Q: What does r2SCAN shifted to the HSE06 gap give for Pm(SeO$_{3}$)Cl (space group Pnma)?
A: The refractive index n along [100] at λ = 589 nm is 1.76, the refractive index for 589 nm light polarised parallel to the b-axis is 1.80 and the n (E ∥ c, λ = 589 nm) is 1.86.

Q: What does r2SCAN+rVV10 shifted to the HSE06 gap give for NaLiNbCl6 (space group P-31c)?
A: The ordinary refractive index at 589 nm is 1.73 and the n (E ∥ c, λ = 589 nm) is 1.78.

Task: estimate the r2SCAN+rVV10 shifted to the HSE06 gap result for AgHBr$_{3}$ (space group P$\bar{1}$).
Answer: refractive index at 589 nm for light polarized at 36° to a 1.88, n(589 nm) at 44° from the b axis 2.06 and principal refractive index at 589 nm (axis inclined 35° to c) 2.84

Q: What does r2SCAN shifted to the HSE06 gap give for monoclinic SrHfSi2O7 (space group C2)?
A: The principal refractive index at 589 nm (axis inclined 5° to c) is 1.72, the refractive index for 589 nm light polarised parallel to the b-axis is 1.75 and the index of refraction at 589 nm approximately perpendicular to the bc-plane is 1.77.

Task: estimate the r2SCAN shifted to the HSE06 gap result for sternbergite (AgFe2S3) (space group Cmce).
Answer: refractive index n along [100] at λ = 589 nm 3.41, refractive index for 589 nm light polarised parallel to the b-axis 3.33 and n (E ∥ c, λ = 589 nm) 3.03

Task: estimate the r2SCAN+rVV10 shifted to the HSE06 gap result for MgAtBr (space group C2/m).
Answer: refractive index at 589 nm for light polarized at 19° to a 2.10, principal refractive index at 589 nm (axis inclined 41° to c) 2.13 and refractive index for 589 nm light polarised parallel to the b-axis 2.16

Task: estimate the r2SCAN shifted to the HSE06 gap result for PbVSbO$_{6}$ (space group P312).
Answer: ordinary refractive index at 589 nm 2.65 and n (E ∥ c, λ = 589 nm) 2.77

Task: estimate the r2SCAN+rVV10 shifted to the HSE06 gap result for C18H16O6 (space group P-1).
Answer: refractive index at 589 nm for light polarized at 45° to a 1.52, n(589 nm) at 16° from the b axis 2.21 and principal refractive index at 589 nm (axis inclined 44° to c) 2.29

Q: What does r2SCAN shifted to the HSE06 gap give for the potassium sodium copper chloride KNaCuCl$_{3}$ (space group Cmcm)?
A: The refractive index n along [100] at λ = 589 nm is 1.70, the refractive index for 589 nm light polarised parallel to the b-axis is 1.68 and the n (E ∥ c, λ = 589 nm) is 1.69.

Q: What does r2SCAN shifted to the HSE06 gap give for Sr$_{2}$Cu$_{3}$O$_{4}$Cl$_{2}$ (space group I4/mmm)?
A: The ordinary refractive index at 589 nm is 2.21 and the n (E ∥ c, λ = 589 nm) is 1.73.

Q: What does r2SCAN shifted to the HSE06 gap give for the sodium lithium plutonium sulfide Na$_{3}$LiPu$_{3}$S$_{8}$ (space group R$\bar{3}$m)?
A: The ordinary refractive index at 589 nm is 2.73 and the n (E ∥ c, λ = 589 nm) is 2.49.

Q: What does r2SCAN shifted to the HSE06 gap give for the lanthanum magnesium hydride LaMg$_{2}$H$_{7}$ (space group P4$_{1}$2$_{1}$2)?
A: The ordinary refractive index at 589 nm is 2.36 and the n (E ∥ c, λ = 589 nm) is 2.39.

Task: estimate the r2SCAN shifted to the HSE06 gap result for CuRhSe2 (space group P21/m).
Answer: refractive index at 589 nm for light polarized at 51° to a 4.06, principal refractive index at 589 nm (axis inclined 33° to c) 4.33 and refractive index for 589 nm light polarised parallel to the b-axis 4.53

Q: What does r2SCAN+rVV10 shifted to the HSE06 gap give for the praseodymium gadolinium chloride PrGdCl$_{3}$ (space group C2/m)?
A: The principal refractive index at 589 nm (axis inclined 6° to c) is 2.47, the index of refraction at 589 nm approximately perpendicular to the bc-plane is 2.35 and the refractive index for 589 nm light polarised parallel to the b-axis is 4.32.

Q: What does r2SCAN+rVV10 shifted to the HSE06 gap give for C11H10MoNO4Pt (space group P-1)?
A: The n(589 nm) at 39° from the b axis is 2.12, the refractive index at 589 nm for light polarized at 20° to a is 2.27 and the principal refractive index at 589 nm (axis inclined 44° to c) is 2.79.

Q: What does r2SCAN+rVV10 shifted to the HSE06 gap give for NpSe$_{2}$Cl$_{2}$ (space group C2/m)?
A: The principal refractive index at 589 nm (axis inclined 51° to c) is 1.81, the n(589 nm) at 12° from the b axis is 2.46 and the refractive index at 589 nm for light polarized at 27° to a is 2.75.